DFT results

At the r2SCAN level, monoclinic Hf₃BN₅ (No. 10) shows a volume of the unit cell of 207.5 Å³ and a number of formula units Z of 2. At the PET-OMat-S (machine-learned potential) level, rhombohedral Sn₃C (No. 166) shows a volume of the unit cell (hexagonal axes, Z = 6) of 572.2 Å³. According to LDA, wurtzite gallium nitride has a volume of the unit cell of 45.98 Å³ and a number of formula units Z of 2. According to PBEsol, TiVGeSi3 (C222) has a volume of the unit cell (Z = 4) of 324.3 Å³ and a volume per atom of 13.51 Å³. At the r2SCANh level, orthorhombic RaAlGeH (No. 31) shows a volume of the unit cell (Z = 2) of 182.6 Å³. At the r2SCAN level, tetragonal Nb₂MoIn (No. 129) shows a volume of the unit cell of 150.5 Å³ and a number of atoms in the cell of 8. At the r2SCAN+rVV10 level, Ag2ZnSnTe2Se2 (C2) shows a volume of the unit cell of 457.4 Å³, a number of atoms in the cell of 16 and a volume per atom of 28.59 Å³. At the r2SCAN-L level, Cu3Au-type VPt₃ shows a volume of the unit cell of 60.34 Å³ and a number of atoms in the cell of 4. At the HSE06 level, trigonal B₂PS (No. 164) shows a volume of the unit cell of 110.5 Å³ and a number of atoms in the cell of 8. At the rMS-RPBEl level, monoclinic In₄NSbAs₂ (No. 6) shows a volume of the unit cell of 213.2 Å³ and a number of atoms in the cell of 8. At the HSE06 level, rhombohedral Ag₃SnTe₃ (No. 148) shows a volume of the unit cell (hexagonal axes, Z = 6) of 1452 Å³. According to PBEsol, hexagonal CuCo₃ (No. 187) has a volume of the unit cell (Z = 1) of 42.38 Å³. At the r2SCAN+U level, LiBa4IrW2O12 (P4/mmm) shows a volume of the unit cell of 265.2 Å³ and a number of formula units Z of 1. According to r2SCAN, HfZr2C (R-3m) has a volume of the unit cell (hexagonal axes) of 444.5 Å³ and a number of atoms in the cell of 24. At the r2SCAN+rVV10 level, orthorhombic ScMn₃P₃ (No. 36) shows a volume of the unit cell of 475.4 Å³ and a number of atoms in the cell of 28. According to SevenNet-l3i5 (machine-learned potential), monoclinic BaTi₂O₅ (barium dititanate) (No. 12) has a volume of the unit cell (Z = 6) of 631.4 Å³. According to PET-OMAD-S (machine-learned potential), monoclinic CdHg₃BeSTe₄ (No. 6) has a volume of the unit cell (20 atoms) of 600.5 Å³. According to PBEsol, orthorhombic Ti₃CrGe₈ (No. 21) has a volume of the unit cell (Z = 2) of 361.2 Å³. According to SevenNet-0 (machine-learned potential), trigonal CoCu₃Al₆ (No. 156) has a volume of the unit cell of 145.3 Å³ and a number of formula units Z of 1. At the r2SCAN level, SrPdAuAs2 (P4/nmm) shows a volume of the unit cell (Z = 2) of 209.3 Å³ and a volume per atom of 20.93 Å³. At the LAK level, cubic Na₃VO₄ (sodium orthovanadate) (No. 215) shows a volume of the unit cell of 116.5 Å³ and a number of atoms in the cell of 8. According to r2SCAN, hexagonal Mn₂Cu₃Al (No. 194) has a volume of the unit cell of 159.0 Å³, a number of formula units Z of 2 and a volume per atom of 13.25 Å³. At the SevenNet-l3i5 (machine-learned potential) level, Pt2SeS (P4/mmm) shows a volume of the unit cell of 70.44 Å³ and a number of formula units Z of 1. According to PBE, orthorhombic TiNiP (No. 62) has a volume of the unit cell (12 atoms) of 149.8 Å³ and a volume per atom of 12.48 Å³.